When CoRhGa₂ (Fm-3m) is calculated with r2SCAN+SOC, the orbital moments (spins along c, Co) is 0.031 μB.